Calculated properties

1. Co3Pt2 (space group P-3m1): SevenNet-0 (machine-learned potential) unit cell volume 74.89 Å³, number of formula units Z 1
2. AgCo3Mn4O12 (space group R-3): PBE+U cell volume (hexagonal axes) 604.2 Å³, number of formula units Z 3, volume per atom 10.07 Å³
3. PbSiC2 (space group R3m): CHGNet 0.3.0+D3(BJ) (machine-learned potential) unit cell volume (hexagonal axes) 165.8 Å³, number of atoms in the cell 12
4. Cu3BaO4 (space group Cmmm): DFT-LDA volume of the unit cell (16 atoms) 230.3 Å³
5. SnC2Si9 (space group P3): GGA-PBE unit cell volume 209.2 Å³, number of formula units Z 1, volume per atom 17.44 Å³
6. Sn3Ga2Ti4Ge3 (space group Cm): GGA-PBEsol unit-cell volume 418.9 Å³, number of formula units Z 2
7. Ga2YN3 (space group P-3m1): DFT-LDA unit cell volume (6 atoms) 64.48 Å³
8. VHg2O3 (space group C2/m): r²SCAN volume of the unit cell (Z = 4) 419.8 Å³
9. BiYNa2Te2Se2 (space group P2/m): HSE unit cell volume (8 atoms) 236.8 Å³
10. Sr2NiO3 (space group Immm): optPBE-vdW unit-cell volume 174.9 Å³, number of formula units Z 2
11. Ni2CsTe2 (space group I4/mmm): r²SCAN volume of the conventional unit cell 266.4 Å³, number of atoms in the cell 10
12. LaCo2B2 (space group I4/mmm): GGA-PBEsol conventional cell volume 128.3 Å³, number of atoms in the cell 10
13. Be2Sc2C2O (space group R-3m): r²SCAN unit cell volume (hexagonal axes, Z = 3) 203.7 Å³
14. TiGeO4 (space group Pnc2): GGA-PBEsol unit-cell volume (12 atoms) 116.1 Å³
15. Sn2InCo4Sb (space group I4/mmm): HSE unit-cell volume (Z = 2) 268.2 Å³
16. TiHf2In (space group P4/mmm): mBEEF unit cell volume (4 atoms) 81.00 Å³
17. W3Mo2CrN6 (space group C2/m): MACE-MPA-0 (machine-learned potential) unit cell volume 234.3 Å³, number of atoms in the cell 24, volume per atom 9.761 Å³
18. ZnBi2B2O7 (space group Pba2): BEEF-vdW unit-cell volume (Z = 4) 610.6 Å³, volume per atom 12.72 Å³
19. ScBP2 (space group P-3m1): GGA-PBEsol unit-cell volume 117.8 Å³, number of formula units Z 2, volume per atom 14.72 Å³
20. Na2ZnSe2 (space group Ibam): GGA-PBEsol unit cell volume 466.4 Å³, number of formula units Z 4, volume per atom 23.32 Å³
21. SnS2 (space group Fd-3m): PET-OMAD-S (machine-learned potential) conventional cell volume (Z = 16) 1100 Å³, volume per atom 22.91 Å³
22. Zr2MgAs3 (space group Immm): r²SCAN cell volume V (Z = 2) 246.2 Å³
23. InLaSi (space group P63/mmc): GGA-PBEsol conventional cell volume 146.2 Å³, number of atoms in the cell 6
24. CdZnCl4 (space group C2/m): r2SCAN+D3(BJ) unit cell volume (12 atoms) 274.9 Å³